Crystal	Symmetry	System	Method	Remark	Result
Y2GaAl	P21/m	-	DFT-r2SCAN	-	logarithmic derivative of the magnetic moment with respect to volume -0.44; bulk modulus (K) 68.0 GPa
C6H4Cl2CuN2S	P21/m, #11	(010) surface plane, outermost layer H, subsurface C, from the bulk band edges	DFT-HSE06	-	surface ionisation energy 5.91 eV
In (001) on cubic GaN (100), lattice match 2	-	-	r2SCAN+rVV10	this method failed a lab check: work of separation	interfacial work of separation 2.56 J/m^2
D022 VPd3	I4/mmm	-	DFT-r2SCAN	-	V 3d partial density of states at the Fermi level per eV per V atom 1.38; Pd 4d partial density of states at the Fermi level per eV per Pd atom 0.39
C2HgN2	I-42d	at 2 GPa	HSE06+D3	-	volume change -11.82 %
C18H17FO4	P-1	-	r2SCAN+rVV10	-	electron effective mass at 8° from [1−11] 10 mₑ; electron effective mass at 12° from [1−1−1] 34 mₑ
NiI2F2	Cmmm, #65	-	r2SCAN+U+rVV10	-	real part of the dielectric constant at a wavelength of 633 nm -3.4; ε2 at 633 nm 2.5
La4Bi2PN2	C2/m, #12	-	r2SCAN+rVV10	-	bulk modulus K 38 GPa
Bi4As2Se3O	Cm, #8	-	DFT-PBEsol	-	atomic volume 25.8 Å3/atom
Sn4Ge3Si3	Imm2, #44	-	DFT (LDA)	-	bulk modulus K 64 GPa
BaSr8Ca4	I4/m, #87	-	DFT-PBEsol	-	E_form 0.02 eV per atom
CrRuIr2	P4/mmm, #123	-	r2SCAN+SOC	-	magnetization due to electron spin 0.23 T
MnNi2ZnN	P4/mmm, #123	-	DFT-r2SCAN	-	R(450 nm) 40 %; R(550 nm) 42 %; R(633 nm) 45 %; R(650 nm) 46 %
Cu2MgO4	I41/a, #88	-	DFT-r2SCAN	-	modulus of rigidity (G) 71.0 GPa; elastic modulus (E) 183 GPa; Poisson's ratio ν 0.29; crystallographic density Dx 5.33 g/cm³; bulk modulus (K) 144 GPa; universal anisotropic index 0.45
double perovskite LiLa2MoO6	-	-	r2SCAN+U	-	effective electron mass in the b direction 1.3 mₑ; electron effective mass at 3° from the c axis 4.9 mₑ; me* at 3° from the (100) plane normal 29 mₑ
In2AlGaTe4	P1	-	DFT-PBEsol	-	G_VRH 15.34 GPa; aggregate Young's modulus Y (VRH) 37.63 GPa; ν_VRH 0.226; polycrystalline longitudinal sound velocity 2.725 km/s; S-wave velocity of the polycrystalline material 1.621 km/s